BaMoAsO6 (space group P312) by DFT-r2SCAN (remark: other calculations of this phase find no net moment) → magnetic moment 1.00 μB/formula unit
Ca5Hf3Ge6SiTeO28 (space group Pm) by DFT-r2SCAN → magnetic moment 0.00 μB/formula unit
GdPt2 (space group Fd-3m) by DFT-HSE06 (remark: in its own antiferromagnetic order) → magnetic moment 0.00 μB/formula unit
FeCo2Ga (space group Fm-3m) by DFT (LDA) → magnetic moment 4.81 μB/formula unit
Ti2PdAl3 (space group R-3m) by DFT-HSE06 (remark: another spin order may be lower) → magnetic moment 2.60 μB/formula unit
VSeTe (space group P3m1) by PBE+D3(BJ) → magnetic moment 0.84 μB/formula unit
Pt6PbSn (space group I4/mmm) by DFT-r2SCAN → magnetic moment 0.00 μB/formula unit
Rb3Mg2NpS6 (space group C2/m) by r2SCAN+rVV10 → magnetic moment 0.00 μB/formula unit
Cs2AgAuCl6 (space group I4/mmm) by DFT-HSE06 → magnetic moment 0.00 μB/formula unit
Ti3Co2Rh (space group P4/mmm) by DFT-r2SCAN → magnetic moment 2.47 μB/formula unit
RbCdCl3 (space group Pnma) by DFT-r2SCAN → magnetic moment 0.00 μB/formula unit
NaMoSeS (space group P-1) by DFT-r2SCAN → magnetic moment 0.00 μB/formula unit
RbYCo2Cl8 (space group C2/m) by r2SCAN+U+rVV10 → magnetic moment 0.00 μB/formula unit
AlMoO3 (space group P2_1/m) by r2SCAN+U → magnetic moment 0.00 μB/formula unit
NaFeCr2O8 (space group C2/m) by DFT-r2SCAN → magnetic moment 0.00 μB/formula unit
K2CdTe2 (space group Ibam) by r2SCAN+rVV10 → magnetic moment 0.00 μB/formula unit
Na2Sr(SO4)2 (space group R-3m) by DFT-r2SCAN → magnetic moment 0.00 μB/formula unit
PtCd4 (space group Im-3m) by DFT-PBEsol → magnetic moment 0.00 μB/formula unit
Fe2Co4NiAl3 (space group R-3m) by DFT-r2SCAN → magnetic moment 11.0 μB/formula unit
Ir(SO4)2 (space group C2/m) by r2SCAN+rVV10 → magnetic moment 0.00 μB/formula unit
CsY2Te3 (space group P-3m1) by r2SCAN+rVV10 → magnetic moment 0.00 μB/formula unit
CuNi7 (space group Fm-3m) by DFT-PBE → magnetic moment 3.96 μB/formula unit
NiZr4Te8 (space group P-3m1) by DFT-r2SCAN → magnetic moment 0.00 μB/formula unit
NiPdO3 (space group R-3) by DFT-r2SCAN → magnetic moment 0.00 μB/formula unit
MoB2P4 (space group P6_3/mmc) by DFT-r2SCAN → magnetic moment 0.00 μB/formula unit
TaRhGe (space group Pnma) by DFT-r2SCAN → magnetic moment 0.00 μB/formula unit
SrBrCl (space group Pnma) by r2SCAN+rVV10 → magnetic moment 0.00 μB/formula unit
Fe2CrSi2O8 (space group P-1) by PBE+U (remark: another spin order may be lower) → magnetic moment 1.00 μB/formula unit
LiNb2O5 (space group Cc) by DFT-r2SCAN → magnetic moment 0.00 μB/formula unit
CuScSe2 (space group P3m1) by DFT-r2SCAN → magnetic moment 0.00 μB/formula unit
K2MnCl5Br (space group I4mm) by r2SCAN+rVV10 (remark: another spin order may be lower) → magnetic moment 3.00 μB/formula unit
LaCr2Ge2C (space group P4/mmm) by LDA+SOC (remark: another spin order may be lower) → magnetic moment 1.86 μB/formula unit